DFT results

Compound, Symmetry, Case, Functional, Remark, Result
Sr₂NiScPO₃, P4/nmm, -, DFT (r2SCAN), -, visible light transmission (VLT) through a 10 nm film 71 %; hyperbolic spectral bandwidth Δ(ħω) 0.93 eV; avg. Im ε_inter for λ from 800 to 2500 nm 0.36
La₄AsTeSe₂, P2/m, -, r2SCAN+rVV10, -, Se 4p partial density of states at the Fermi level per eV per Se atom 0.053
tetragonal TiAlN₂ (001) [rock salt (100)]/B1 MgO (100) junction, -, -, r2SCAN+rVV10, this method failed a lab check: work of separation, work of interfacial separation 2.99 J/m^2
NaOsBr₅, C2/c, -, r2SCAN+rVV10, -, energy above the convex hull 60 meV/atom; cohesive energy per atom 3.06 eV atom⁻¹; mass density 5.28 g/cc; SOC-corrected formation energy -0.618 eV atom⁻¹
Ba₄B₂ON₄, Cmce, C at the O position (C_O), r2SCAN with HSE06 band edges, -, double acceptor level (-/2-) above Ev 3.26 eV; double acceptor level (-/2-) below Ec 0.74 eV
Sc₂ZrCo, P4/mmm, -, DFT (r2SCAN), -, unsigned quadrupole coupling constant (QCC) of Zr 0.524 MHz; position of the highest-frequency peak in the zirconium NQR spectrum 0.157 MHz; Vzz(Co) 0.20 ×10²¹ V/m²; Co quadrupolar asymmetry parameter ηQ 0.00; unsigned quadrupole coupling constant (QCC) of Co 2.03 MHz; position of the highest-frequency peak in the cobalt NQR spectrum 0.434 MHz
CsRbThCl₆, P3̄1c, -, r2SCAN+rVV10, -, E(VB) − E(VB−1) 0.00 eV
Ba₆Zn₂HgIn₃, Immm, +6.75% shear strain between [010] and [100], DFT-PBEsol, -, calculated bandgap energy 0.00 eV
ZrCuSn, P63mc, +1.5% biaxial strain in the (0001) plane, DFT (r2SCAN), -, relative change in the (0001) interplanar spacing -1.248 %
Sr₂CuO₂I, R3̄m, -, DFT (r2SCAN), -, V/N 24.1 Å^3/atom
HfTeS, C2/m, -, "Boltzmann transport at a constant relaxation time (r2SCAN's bands fitted to HSE06's, with spin-orbit coupling)", -, "maximum n-type power factor at 300 K (τ = 10 fs) 13.6 μW/(cm K²); peak thermoelectric power factor (PF) for electrons along the most favorable axis at 300 K with a constant relaxation time of 10 fs 25.8 μW/(cm K²); power factor S²σ at optimal hole doping at 300 K for a relaxation time of 10 fs 7.0 μW/(cm K²); (S²σ)_max for hole doping along the highest-PF axis (CRTA, τ = 10 fs, T = 300 K) 15.0 μW/(cm K²); transport effective mass of electrons for n = 10²⁰ cm⁻³ at 300 K 0.75 m0; thermopower at 300 K for electron doping of 10²⁰ cm⁻³ within the constant scattering time approximation -189 uV/K"
FeCoNi₃, Cmcm, -, MACE-MPA-0 (machine-learned potential), -, frequency of the lowest Γ-point optical mode (negative values denote imaginary frequencies) 121.2 cm-1
C₇H₇NO₄S, P2₁/c, -, r2SCAN+rVV10, -, mean C Bader volume 10.3 Å³; mean H Bader volume 5.7 Å³; mean O Bader volume 16.8 Å³; mean N Bader volume 7.0 Å³; mean S Bader volume 6.8 Å³
Ba2Zn3, Cmcm, -, DFT (r2SCAN), -, Ba 5d partial density of states at the Fermi level per eV per Ba atom 1.15; Zn 3d partial density of states at the Fermi level per eV per Zn atom 0.005
InSbS₃, Pnma, "F at the S position (F_S), site 4c at 0.31 0.25 0.21", r2SCAN+rVV10 with HSE06 band edges, further charges may be stable, zero-phonon line for hole capture in charge state -1 1.59 eV; Franck–Condon shift for hole capture at charge -1 0.66 eV; average vibrational quantum for hole capture by a center of charge -1 17 meV; lower bound on the Huang–Rhys factor S for hole capture in charge state -1 39.6; classical hole capture barrier from the configuration coordinate diagram (initial charge -1) 0.33 eV; luminescence peak if a centre of charge -1 captures a hole radiatively 0.93 eV
NpSbTe, P4/nmm, -, r2SCAN+rVV10, -, highest spin moment in any atom-centred sphere 3.80 μB